DFT results

1. As2IrRhZr2 (Pm): r²SCAN K/G 2.50, vl 5.24 km s⁻¹, transverse sound velocity 2.67 km s⁻¹, average sound velocity 3.00 km s⁻¹, TD 335 K, glass limit of κ_lat 0.83 W/(m K)
2. Ti3Nb3Bi2 (R32): r²SCAN (remark: metallic, and in good metals electrons carry most of the heat) K/G 3.82, vl 4.46 km s⁻¹, transverse sound velocity 1.97 km s⁻¹, average sound velocity 2.22 km s⁻¹, TD 248 K, glass limit of κ_lat 0.66 W/(m K)
3. Ca2PtRuSn4 (Amm2): r²SCAN (remark: metallic, and in good metals electrons carry most of the heat) K/G 1.98, vl 4.08 km s⁻¹, transverse sound velocity 2.24 km s⁻¹, average sound velocity 2.50 km s⁻¹, TD 263 K, glass limit of κ_lat 0.60 W/(m K)
4. SSe2Y2 (Immm): r2SCAN+rVV10 K/G 1.79, vl 4.46 km s⁻¹, transverse sound velocity 2.52 km s⁻¹, average sound velocity 2.80 km s⁻¹, TD 277 K, glass limit of κ_lat 0.58 W/(m K)
5. AgI3K2 (Pnma): r2SCAN+rVV10 K/G 2.25, vl 2.49 km s⁻¹, transverse sound velocity 1.31 km s⁻¹, average sound velocity 1.47 km s⁻¹, TD 130 K, glass limit of κ_lat 0.25 W/(m K)
6. Ba7Bi2AsO2 (I4/mmm): r2SCAN+rVV10 (remark: metallic, and in good metals electrons carry most of the heat) K/G 1.99, vl 3.25 km s⁻¹, transverse sound velocity 1.78 km s⁻¹, average sound velocity 1.99 km s⁻¹, TD 183 K, glass limit of κ_lat 0.36 W/(m K)
7. Al4CaNi (Pmma): r²SCAN (remark: metallic, and in good metals electrons carry most of the heat) K/G 1.23, vl 7.10 km s⁻¹, transverse sound velocity 4.43 km s⁻¹, average sound velocity 4.89 km s⁻¹, TD 561 K, glass limit of κ_lat 1.3 W/(m K)
8. AlInSe4Zn (I-4): r2SCAN+rVV10 K/G 1.81, vl 3.93 km s⁻¹, transverse sound velocity 2.21 km s⁻¹, average sound velocity 2.46 km s⁻¹, TD 250 K, glass limit of κ_lat 0.54 W/(m K)
9. VW4Ir5 (P4/mmm): r²SCAN (remark: metallic, and in good metals electrons carry most of the heat) K/G 1.77, vl 5.51 km s⁻¹, transverse sound velocity 3.13 km s⁻¹, average sound velocity 3.48 km s⁻¹, TD 424 K, glass limit of κ_lat 1.1 W/(m K)
10. AuCIrY2 (P4/mmm): r²SCAN (remark: metallic, and in good metals electrons carry most of the heat) K/G 2.10, vl 4.63 km s⁻¹, transverse sound velocity 2.50 km s⁻¹, average sound velocity 2.79 km s⁻¹, TD 310 K, glass limit of κ_lat 0.75 W/(m K)
11. Zr6CuSe2 (P-62m): r²SCAN (remark: metallic, and in good metals electrons carry most of the heat) K/G 1.94, vl 5.40 km s⁻¹, transverse sound velocity 2.98 km s⁻¹, average sound velocity 3.32 km s⁻¹, TD 366 K, glass limit of κ_lat 0.87 W/(m K)
12. CuInPdSr (R3m): r²SCAN (remark: metallic, and in good metals electrons carry most of the heat) K/G 2.35, vl 3.57 km s⁻¹, transverse sound velocity 1.86 km s⁻¹, average sound velocity 2.08 km s⁻¹, TD 216 K, glass limit of κ_lat 0.49 W/(m K)
13. AgSn4Sr2Zn3 (P-4m2): r²SCAN (remark: metallic, and in good metals electrons carry most of the heat) K/G 2.88, vl 3.50 km s⁻¹, transverse sound velocity 1.71 km s⁻¹, average sound velocity 1.92 km s⁻¹, TD 196 K, glass limit of κ_lat 0.45 W/(m K)
14. AsAuS (Pca2_1): r2SCAN+rVV10 K/G 2.22, vl 3.12 km s⁻¹, transverse sound velocity 1.65 km s⁻¹, average sound velocity 1.85 km s⁻¹, TD 197 K, glass limit of κ_lat 0.46 W/(m K)
15. C2H6Ag2N12 (C2/c): r2SCAN+rVV10 K/G 3.28, vl 3.48 km s⁻¹, transverse sound velocity 1.62 km s⁻¹, average sound velocity 1.82 km s⁻¹, TD 251 K, glass limit of κ_lat 0.80 W/(m K)
16. PPdRh (Pnma): r²SCAN (remark: metallic, and in good metals electrons carry most of the heat) K/G 3.14, vl 5.29 km s⁻¹, transverse sound velocity 2.50 km s⁻¹, average sound velocity 2.81 km s⁻¹, TD 349 K, glass limit of κ_lat 0.99 W/(m K)